Simulation summary

At the HSE06 hybrid DFT level, PrAgAl3 (I4mm) (remark: other calculations of this phase find no net moment) shows a magnetic moment per formula unit of 2.08 μB. According to r2SCAN meta-GGA, La5CuBi3 (No. 193) (remark: the magnetic order is undecided) has a magnetic moment per formula unit of 2.71 μB. According to r2SCAN meta-GGA, SrRh4Sb2 (No. 136) has a total magnetic moment of 0.00 μB/formula unit. According to r2SCAN+U, Ce4NbO10 (R-3m) has a total magnetization of 1.00 μB per formula unit. At the HSE06 hybrid DFT level, KBa2Be2(BC4O12)(CO3)2 (No. 5) shows a magnetic moment per formula unit of 0.00 μB. At the DFT (PBEsol) level, VNi3Se4 (No. 46) shows a total magnetic moment of 0.48 μB/formula unit. According to DFT (PBEsol), CeB6 (No. 221) has a net moment of 0.64 μB/formula unit. At the PBE+U level, Mn2CoB2O6 (Pnnm) shows a magnetic moment per formula unit of 0.00 μB. At the r2SCAN meta-GGA level, ErSi (No. 63) (remark: 4f moments left out) shows a net moment of 0.00 μB/formula unit. According to DFT (PBEsol), LuScFe4O8 (No. 12) (remark: not the ground state) has a total magnetic moment of 18.00 μB/formula unit. According to r2SCAN meta-GGA, Pd3Al2 (I4/mmm) has a total magnetic moment of 0.00 μB/formula unit. According to r2SCAN meta-GGA, MgTiN2 (I41/amd) has a net magnetic moment of 0.00 μB/formula unit. According to r2SCAN meta-GGA, TaW4 (No. 166) has a net moment per formula unit of 0.00 μB. At the r2SCAN meta-GGA level, V2Ga2Al7 (C2/m) shows a total magnetization per formula unit of 0.00 Bohr magnetons. At the r2SCAN meta-GGA level, YbPd2Sn (Fm-3m) (remark: the magnetic order is undecided) shows a magnetic moment per formula unit of 0.4 μB. According to DFT (PBEsol), Y4ZrRh2N (No. 15) has a total spin moment per formula unit of 0.00 μB. According to RPBE, MnFePd6 (No. 123) has a net moment of 8.75 μB/formula unit. At the r2SCAN+rVV10 level, Na5Cu2Cl8 (No. 71) shows a total spin moment of 1.00 μB/formula unit. According to r2SCAN meta-GGA, K2HfO3 (P63/mcm) has a total spin moment of 0.00 μB per formula unit. According to r2SCAN meta-GGA, TaPdSi (No. 62) has a magnetic moment of 0.00 μB/formula unit. According to r2SCAN+U+rVV10, Ni4CrCl10 (No. 12) has a net moment per formula unit of 4.00 μB. At the r2SCAN+U level, alpha-FeSO4 (Cmcm) shows a total magnetization of 0.00 μB per formula unit. At the r2SCAN meta-GGA level, Mn4Fe11Ga5 (I4/m) shows a net moment of 43.67 μB/formula unit. At the r2SCAN meta-GGA level, Tl2WO4 (No. 139) shows a magnetic moment per formula unit of 0.00 μB. At the r2SCAN meta-GGA level, WNi4P2 (No. 136) shows a magnetic moment per formula unit of 0.00 μB. According to HSE06+D3, PbBi2Se4 (R-3m) has a total magnetization per formula unit of 0.00 Bohr magnetons. At the r2SCAN meta-GGA level, WSi2 (C222) shows a net magnetic moment of 0.00 μB per formula unit. According to revPBE, CeSn3 (Pm-3m) (remark: in its own antiferromagnetic order) has a magnetic moment of 0.00 μB/formula unit. At the r2SCAN+rVV10 level, ZnGa2ON2 (No. 156) shows a magnetic moment per formula unit of 0.00 μB. According to HSE06 hybrid DFT, perovskite YGaO3 has a net magnetic moment of 0.00 μB/formula unit. At the r2SCAN meta-GGA level, Sr5AgO6 (No. 12) shows a net magnetic moment of 0.00 μB per formula unit. At the r2SCAN+rVV10 level, GdPuH2I4 (No. 187) shows a net moment per formula unit of 0.00 μB.